Computed values

orthorhombic Cr₂Co₃Ni₃ (No. 69); DFT-r2SCAN (remark: doubtful); unit cell volume: 347.3 Å³; number of atoms in the cell: 32; volume per atom: 10.85 Å³
tetragonal barium iron arsenide; PET-OMat-S (machine-learned potential); conventional cell volume: 201.3 Å³; number of formula units Z: 2; volume per atom: 20.13 Å³
Ca3Ga2As4 (C2/c); HISS; cell volume V: 873.8 Å³; number of formula units Z: 4; volume per atom: 24.27 Å³
CoAl2TeO8 (Cmmm); DFT-PBEsol; unit cell volume: 227.6 Å³; number of atoms in the cell: 24
orthorhombic La₃ZnGe₃ (No. 44); DFT-r2SCAN; volume of the unit cell (14 atoms): 357.6 Å³; volume per atom: 25.54 Å³
PdGa2 (Fm-3m); DFT (LDA); volume of the conventional unit cell (Z = 4): 199.2 Å³
hexagonal InGaO3 (P63/mmc); DFT-PBEsol; volume of the unit cell (Z = 2): 115.8 Å³
rhombohedral Ni₃N₂ (No. 167); MS-PBEl; cell volume (hexagonal axes, Z = 6): 281.0 Å³
monoclinic La₄PBr₅ (No. 12); r2SCAN+rVV10; unit cell volume (Z = 2): 648.6 Å³
monoclinic Cs₂In₂As₂O (No. 12); r2SCAN+rVV10; volume of the unit cell: 409.8 Å³; number of formula units Z: 2
monoclinic Fr₄Mg₂Se₃S (No. 8); DFT-r2SCAN; cell volume: 762.9 Å³; number of formula units Z: 2; volume per atom: 38.14 Å³
rhombohedral Zr₃NbN₄ (No. 166); DFT-r2SCAN; cell volume V (hexagonal axes): 280.8 Å³; number of atoms in the cell: 24
tetragonal CdPbS₂ (No. 123); DFT-PBE; cell volume V (Z = 1): 96.23 Å³
trigonal NaPtAtO₆ (No. 149); DFT-r2SCAN; cell volume (9 atoms): 124.2 Å³
chalcopyrite copper thiogallate (No. 122); rVV10; cell volume V (Z = 4): 311.4 Å³; volume per atom: 19.46 Å³
Ag2CdSnSe4 (I-42m); SevenNet-l3i5 (machine-learned potential); volume of the unit cell (Z = 2): 464.2 Å³
rhombohedral GaAlNP (No. 160); DFT-r2SCAN; volume of the unit cell (hexagonal axes, Z = 3): 186.2 Å³
wurtzite gallium mononitride; PET-OMat-S (machine-learned potential); unit-cell volume (4 atoms): 47.02 Å³
spinel CdAl2S4 (Fd-3m); HSEsol; cell volume V (56 atoms): 1065 Å³
rhombohedral Sc₂Ru₃Si (No. 166); DFT-r2SCAN; volume of the conventional unit cell (hexagonal axes, Z = 3): 283.9 Å³
monoclinic Pb₃Zn₂SeSTe₃ (No. 8); DFT-r2SCAN; cell volume: 643.4 Å³; number of formula units Z: 2
NaLi3Au2Bi2 (Pm); DFT-PBE; volume of the conventional unit cell: 184.6 Å³; number of formula units Z: 1; volume per atom: 23.08 Å³
cubic LiPbSb (No. 216); r2SCAN+D3(BJ); volume of the conventional unit cell (12 atoms): 373.1 Å³
triclinic Sr₇MgAl₁₆Si₁₆O₆₄ (No. 1); DFT-r2SCAN; volume of the conventional unit cell: 1400 Å³; number of formula units Z: 1